Compound  Space group  Method  Remark  Total magnetization [μB per formula unit]
Ta2IrCo3  R-3m  r²SCAN+rVV10  another spin order may be lower  4.60
Eu2CuZn  R3m  HSE06+D3(BJ)  another spin order may be lower  15.03